Crystal & Space group & System & experimental value & Method & Result \\
\hline
Ca1 Na1 Sb1 & P$\bar{6}$2m & - & - & r2SCAN+rVV10 & ρ 3.59 g/cm³; energy relative to competing phases -30 meV/atom; cohesive energy per atom 3.00 eV per atom \\
Na3 S4 Ta1 & I$\bar{4}$2m & - & - & r2SCAN+rVV10 & ρ 2.85 g/cm³; cohesive energy per atom 4.28 eV per atom \\
calcite-type ScBO$_3$ & - & - & density 3.47 g/cm³ (calcite, X-ray) & r2SCAN+rVV10 & ρ 3.47 g/cm³; energy relative to competing phases -8 meV/atom; cohesive energy per atom 7.13 eV per atom \\
ordered Cs$_{0.75}$Na$_{0.25}$Au & I$\bar{4}$3m & - & - & r2SCAN meta-GGA & ρ 6.81 g/cm³; energy relative to competing phases 113 meV/atom; cohesive energy per atom 2.35 eV per atom \\
K2 N4 Ta1 V1 & C222$_1$ & without spin polarization & - & r2SCAN+rVV10 & ρ 4.45 g/cm³; cohesive energy per atom 5.33 eV per atom \\
I2 Pt1 Y2 & P$\bar{3}$m1 & - & - & DFT (PBE) & ρ 5.96 g/cm³; cohesive energy per atom 4.59 eV per atom; Fermi-level density of states 0.32 per eV per atom \\
Bi4 O11 P2 & P1 & - & - & DFT (PBE) & ρ 6.85 g/cm³; energy relative to competing phases 62 meV/atom; cohesive energy per atom 4.68 eV per atom \\
PbIBr & P-3m1 & - & - & r2SCAN+rVV10 & ρ 5.94 g/cm³; energy relative to competing phases 24 meV/atom; cohesive energy per atom 2.88 eV per atom \\
ScHfTaO6 & P42nm & - & - & r2SCAN+rVV10 & ρ 7.69 g/cm³; cohesive energy per atom 7.64 eV per atom \\
F6 Fe2 Ni1 & C2/m & - & - & r2SCAN+U & ρ 4.53 g/cm³; energy relative to competing phases 56 meV/atom \\
Ir2 Lu1 Y1 & Fm$\bar{3}$m & - & - & DFT (PBE) & ρ 13.74 g/cm³; energy relative to competing phases 8 meV/atom; cohesive energy per atom 6.59 eV per atom; Fermi-level density of states 0.40 per eV per atom \\
Co4 Fe3 Ge1 & Im$\bar{3}$m & - & - & r2SCAN meta-GGA & ρ 8.54 g/cm³; energy relative to competing phases 16 meV/atom; cohesive energy per atom 4.79 eV per atom; Fermi-level density of states 0.27 per eV per atom \\